Formula & Space group & Method & Remark & Result \\
\hline
PtAu2I2Cl2 & P-1 & r2SCAN+rVV10 & - & cell volume (Z = 1) 193.3 Å³; volume per atom 27.62 Å³ \\
Rh2Co8Pt & C2/m & r2SCAN & - & cell volume (22 atoms) 264.7 Å³ \\
spinel ZnFe2O4 & Fd-3m & PBEsol & - & conventional cell volume (Z = 8) 525.3 Å³ \\
Be2(SO4)F2 & C2 & PBE & - & conventional cell volume 204.1 Å³; number of atoms in the cell 18 \\
InGaSeTe & C2 & MACE-MPA-0 (machine-learned potential) & - & volume of the unit cell 499.2 Å³; number of formula units Z 4; volume per atom 31.20 Å³ \\
ordered Cs0.5Na0.5AcO2 & P63/mmc & r2SCAN & - & cell volume 322.1 Å³; number of atoms in the cell 16; volume per atom 20.13 Å³ \\
K2Rh2Se3S & Cm & r2SCAN & - & cell volume V 357.7 Å³; number of atoms in the cell 16 \\
cubic hafnium oxide & Fm-3m & PBE & - & unit cell volume 132.4 Å³; number of atoms in the cell 12; volume per atom 11.03 Å³ \\
ZrSiC2 & Cm & PET-OMat-S (machine-learned potential) & - & unit cell volume (40 atoms) 491.5 Å³ \\
chalcopyrite silver aluminum sulfide & - & HSE06 & - & volume of the conventional unit cell 341.7 Å³; number of atoms in the cell 16 \\
CoFe3O6 & C2 & r2SCAN+U & - & unit cell volume (40 atoms) 431.6 Å³ \\
Zn2SeS & P-4m2 & HSE06 & - & volume of the conventional unit cell 86.04 Å³; number of formula units Z 1 \\
TaOs2In & Fm-3m & LDA & - & volume of the unit cell 252.5 Å³; number of atoms in the cell 16 \\
ferroelectric lithium niobate & - & SevenNet-0 (machine-learned potential) & - & volume of the conventional unit cell (hexagonal axes) 334.0 Å³; number of formula units Z 6 \\
Sm6OsO12 & R-3 & r2SCAN & - & conventional cell volume (hexagonal axes, Z = 3) 828.8 Å³ \\
wurtzite magnesium telluride & - & SCAN & - & unit-cell volume (Z = 2) 134.6 Å³ \\
YCoRhGe2 & I-4m2 & r2SCAN & - & volume of the unit cell (Z = 2) 168.1 Å³ \\
Hf2NbC2N & Imm2 & r2SCAN & - & unit-cell volume 141.7 Å³; number of atoms in the cell 12 \\
Pd2CdPb & Fm-3m & r2SCAN & - & unit cell volume (16 atoms) 295.8 Å³ \\
AuSnSb & P3m1 & LDA & - & cell volume (3 atoms) 71.04 Å³ \\
B2 AuY & - & r2SCAN & - & volume of the unit cell 46.07 Å³; number of atoms in the cell 2 \\
NbCu & P2/m & HISS & - & cell volume V 89.01 Å³; number of formula units Z 3 \\
Cu2Ga2SeTe3 & P1 & PBEsol & doubtful: it relaxed to a cell whose proportions differ from the given one's by over 8% & unit cell volume 203.7 Å³; number of formula units Z 1 \\
anti-Ruddlesden–Popper Ba4As2O & I4/mmm & MACE-MPA-0 (machine-learned potential) & - & unit cell volume (14 atoms) 472.2 Å³ \\
zinc-blende manganese mononitride & - & PBEsol & - & cell volume 74.30 Å³; number of atoms in the cell 8 \\
2H-aluminum phosphide & - & PBEsol & - & unit cell volume (4 atoms) 81.72 Å³; volume per atom 20.43 Å³ \\
Y4PdCu2Zn & R-3m & r2SCAN+rVV10 & - & conventional cell volume (hexagonal axes) 506.9 Å³; number of formula units Z 3 \\
Ta5Ru3 & P4/mmm & MACE-MPA-0 (machine-learned potential) & - & unit-cell volume 131.4 Å³; number of formula units Z 1 \\
orthorhombic dinickel silicide & - & OFR2 & - & cell volume V (Z = 4) 127.6 Å³ \\
NbW3S8 & Pmm2 & GFN1-xTB (tight binding) & - & cell volume V 202.7 Å³; number of atoms in the cell 12 \\
Ca2IrO3 & Immm & r2SCAN-L & - & cell volume V (12 atoms) 158.0 Å³ \\
monoclinic TaNi3 & - & r2SCAN & - & volume of the unit cell 192.0 Å³; number of formula units Z 4 \\